Calculated properties

| compound | space group | case | functional | remark | result |
|---|---|---|---|---|---|
| La3Pd3Ge | - | slab cut parallel to the (010) plane, film thickness ~9 Å, plane indexed on the ordered lattice, Lu replacing the outermost La atoms | MS-B86bl | - | density of states within about 0.2 eV of the Fermi level 0.671 states/eV per atom |
| TeN2 | No. 227 | - | PBEsol | - | density of states within about 0.2 eV of the Fermi level 0.646 states/eV per atom |
| Pt5CdSi | No. 123 | - | LDA | - | density of states within about 0.2 eV of the Fermi level 0.627 states/eV per atom |
| Pd5Ag | No. 12 | +2% biaxial strain parallel to (001), zero out-of-plane strain | r²SCAN+D3(BJ)-ATM | - | density of states within about 0.2 eV of the Fermi level 1.659 states/eV per atom; energy relative to the unstrained cell 13.98 meV/atom; mean in-plane stress, positive in tension 6.921 GPa |
| MgCdZn4O6 | - | (100) film, about 13 Å thick ({001} on the underlying tetragonal axes), with Ni for the outermost Zn | PBEsol | - | density of states within about 0.2 eV of the Fermi level 0.214 states/eV per atom; spin polarisation near the Fermi level -57.05 %; largest spin moment on one atom 1.445 μB |
| NbCrP | No. 189 | (10-10)-oriented surface, t_film = 5.5 Å | PBEsol | - | density of states within about 0.2 eV of the Fermi level 0.958 states/eV per atom; spin polarisation near the Fermi level -17.87 %; largest spin moment on one atom 1.286 μB |
| Hf3Nb2Pt | Cmmm | - | SG4 | - | density of states within about 0.2 eV of the Fermi level 1.126 states/eV per atom |
| PbO2 | No. 141 | - | LDA | - | density of states within about 0.2 eV of the Fermi level 0.485 states/eV per atom |
| MgVCl6 | No. 148 | using the MgCrCl6 cell parameters | r²SCAN | doubtful: the run may have ended in a false, metastable or unconverged electronic or spin state | density of states within about 0.2 eV of the Fermi level 0.539 states/eV per atom |
| NiSi | No. 59 | strained +2.25% in shear between [001] and [010] | HSE06 | - | density of states within about 0.2 eV of the Fermi level 0.203 states/eV per atom; mean Fermi velocity 7.465 10⁵ m/s; energy relative to the unstrained cell 2.430 meV/atom; shear stress 3.080 GPa |
| IrCo4Pt | P-3m1 | - | HSE06 | - | density of states within about 0.2 eV of the Fermi level 0.446 states/eV per atom; spin polarisation near the Fermi level -48.53 %; largest spin moment on one atom 2.129 μB |
| MoAlO2 | No. 166 | at 16 GPa | mBEEF | - | density of states within about 0.2 eV of the Fermi level 0.228 states/eV per atom; mean Fermi velocity 7.133 10⁵ m/s |
| TaCo3 | Pmmn | - | HISS | - | density of states within about 0.2 eV of the Fermi level 0.341 states/eV per atom; spin polarisation near the Fermi level -18.35 %; largest spin moment on one atom 1.844 μB |
| Mg2Sc6O | No. 225 | -4.5% biaxial strain parallel to (110), zero out-of-plane strain | PBEsol | - | density of states within about 0.2 eV of the Fermi level 1.034 states/eV per atom; energy relative to the unstrained cell 46.80 meV/atom; mean in-plane stress, positive in tension -9.032 GPa |
| PdNi5 | No. 164 | (10-10)-oriented surface, t_film = 8.8 Å | HSE06 | doubtful: the cells may be in different spin or electronic states, so their differences needn't come from the stated change | density of states within about 0.2 eV of the Fermi level 0.321 states/eV per atom; spin polarisation near the Fermi level -32.36 %; largest spin moment on one atom 1.246 μB |
| Sn3SiGe4 | R3m | - | HLE17 | - | density of states within about 0.2 eV of the Fermi level 0.116 states/eV per atom |
| ZrTi2InC | No. 123 | - | WC | - | density of states within about 0.2 eV of the Fermi level 0.796 states/eV per atom |
| La2AsTe | No. 166 | - | OFR2 | - | density of states within about 0.2 eV of the Fermi level 0.464 states/eV per atom; mean Fermi velocity 5.098 10⁵ m/s |
| Hf2V2C3 | No. 139 | - | PBEsol | - | density of states within about 0.2 eV of the Fermi level 0.800 states/eV per atom; shear modulus (Hill average) 135.5 GPa; Young's modulus (Hill average) 338.0 GPa; elastic constant C11 457.8 GPa; elastic constant C12 99.35 GPa; elastic constant C13 127.6 GPa |
| VMnGaC | P-3m1 | - | PBEsol | - | density of states within about 0.2 eV of the Fermi level 0.548 states/eV per atom; spin polarisation near the Fermi level -17.87 %; largest spin moment on one atom 2.182 μB |
| Ta5Cr | No. 12 | - | r²SCAN | - | density of states within about 0.2 eV of the Fermi level 1.139 states/eV per atom |
| Pt6InAl | No. 123 | - | LDA | - | density of states within about 0.2 eV of the Fermi level 0.728 states/eV per atom |
| CsVI6 | No. 12 | - | r²SCAN | doubtful: it relaxed to a cell whose proportions differ from the given one's by over 8% | density of states within about 0.2 eV of the Fermi level 0.419 states/eV per atom; spin polarisation near the Fermi level 29.42 %; largest spin moment on one atom 2.287 μB |
| HfSnPtTe6 | No. 156 | - | rev-vdW-DF2 | - | density of states within about 0.2 eV of the Fermi level 0.434 states/eV per atom |
| Mg4Cu2Zn | No. 166 | - | N12 | - | density of states within about 0.2 eV of the Fermi level 0.279 states/eV per atom |
| NbMoRhAl | No. 99 | - | WC | - | density of states within about 0.2 eV of the Fermi level 0.851 states/eV per atom; mean Fermi velocity 2.908 10⁵ m/s |
| Nb2Rh2In | No. 139 | - | HSE12s | doubtful: it relaxed to a cell whose proportions differ from the given one's by over 8% | density of states within about 0.2 eV of the Fermi level 0.460 states/eV per atom |
| PtAu4 | No. 87 | (100) in-plane biaxial strain of +1.5% | r²SCAN+SOC | - | density of states within about 0.2 eV of the Fermi level 0.339 states/eV per atom; energy relative to the unstrained cell 2.044 meV/atom; mean in-plane stress, positive in tension 1.289 GPa |
| CrO | No. 131 | - | LDA+U | not the ground state | density of states within about 0.2 eV of the Fermi level 0.156 states/eV per atom; mean Fermi velocity 3.054 10⁵ m/s; spin polarisation near the Fermi level 57.81 %; largest spin moment on one atom 3.167 μB |
| FeCuP | No. 129 | - | HSE06 | - | density of states within about 0.2 eV of the Fermi level 0.238 states/eV per atom; shear modulus (Hill average) 71.52 GPa; Young's modulus (Hill average) 188.6 GPa; elastic constant C11 284.1 GPa; elastic constant C12 109.2 GPa; elastic constant C13 112.7 GPa |
| AgZn5 | No. 189 | - | BEEF-vdW | - | density of states within about 0.2 eV of the Fermi level 0.213 states/eV per atom |
| TaRu2In | No. 225 | strained +6.75% in shear between [110] and [001] | LDA (VWN) | doubtful: the average over energy may be far from the value at the Fermi level itself, and can even change the other way | density of states within about 0.2 eV of the Fermi level 0.128 states/eV per atom |